First-principles data

GaCd2CuS4 in Cm
functional: hybrid DFT (HSE06)
net moment per formula unit: 0.00 μB

GaVMn2 in Fm-3m
functional: DFT (r2SCAN)
net magnetic moment: 4.4 μB per formula unit

MoWO6 in Pc
functional: DFT (r2SCAN)
magnetic moment: 0.00 μB per formula unit

PtAsO2F6 in Cmmm
functional: r²SCAN+rVV10
remark: another spin order may be lower
magnetic moment per formula unit: 1.00 μB

LiSmSi in Pnma
functional: vdW-DF-cx
remark: 4f moments left out
magnetic moment: 0.00 μB/formula unit

TaLaBa2O6 in C2/m
functional: hybrid DFT (HSE06)
total magnetic moment per formula unit: 0.00 μB

Mg3B2N4 in P-3m1
functional: DFT (r2SCAN)
total magnetic moment per formula unit: 0.00 μB

RbPbCuF6 in Imma
functional: DFT (r2SCAN)
net moment: 0.00 μB/formula unit

AlGa2AgGd in I-4m2
functional: DFT (r2SCAN)
remark: another spin order may be lower
magnetic moment per formula unit: 7.15 μB

KAsS2 in Pc
functional: rev-vdW-DF2
magnetic moment: 0.00 μB/formula unit

Ta3Sb5O16 in P-1
functional: DFT (r2SCAN)
M_tot: 0.00 μB per formula unit

hafnium phosphide in P-6m2
functional: DFT (r2SCAN)
magnetic moment: 0.8 μB/formula unit

Ir2Sc6B in Fm-3m
functional: DFT (r2SCAN)
net moment per formula unit: 0.00 μB

HfVO4 in F222
functional: DFT-PBE
remark: another spin order may be lower
total magnetic moment per formula unit: 1.00 μB

Mo4Ti3Li3Si4N16 in P3m1
functional: DFT (r2SCAN)
total magnetic moment: 0.00 μB/formula unit

IrY2Se5 in R-3m
functional: r²SCAN+rVV10
magnetic moment: 0.00 μB/formula unit

Pb3TiO6 in R3
functional: rev-vdW-DF2
magnetic moment per formula unit: 0.00 μB

Mn3LiO4 in Immm
functional: r²SCAN+U
remark: the magnetic order is undecided
net moment per formula unit: 0.00 μB

AuHgTe2 in P21/c
functional: r²SCAN+rVV10
magnetic moment: 0.00 μB per formula unit

Sn2Zr5C3 in R-3m
functional: DFT (r2SCAN)
magnetic moment: 0.00 μB/formula unit

TiTl4O4 in Cm
functional: hybrid DFT (HSE06)
magnetic moment: 0.00 μB per formula unit

Ni19OsO20 in P-1
functional: r²SCAN+U
magnetic moment per formula unit: 1.10 μB

AlWAs in Fdd2
functional: HSEsol
M_tot per f.u.: 0.00 μ_B

VBiO3 in P21/c
functional: r²SCAN+U
M_tot per f.u.: 0.00 μ_B

D019 GaFe3
functional: PBEsol+SOC
magnetic moment: 6.35 μB/formula unit

Pb2Hf3C2 in R-3m
functional: DFT (r2SCAN)
M_tot per f.u.: 0.00 μ_B

VBaAs2O8 in C2/m
functional: DFT (r2SCAN)
remark: other calculations of this phase find no net moment
net magnetic moment: 1.00 μB per formula unit

La5Sb4Te3 in I4/mmm
functional: r²SCAN+rVV10
magnetic moment: 0.00 μB per formula unit

Hf20Zn19N40 in Cm
functional: DFT (r2SCAN)
total spin moment: 0.00 μB per formula unit

Mn4LiO8 in Cm
functional: r²SCAN+U
total magnetic moment: 0.00 μB/formula unit

YRhH3 in Cmcm
functional: DFT-PBEsol
total magnetic moment per formula unit: 0.00 μB

Gd2PtAl6Ge4 in R-3m
functional: DFT (r2SCAN)
magnetic moment: 14.32 μB/formula unit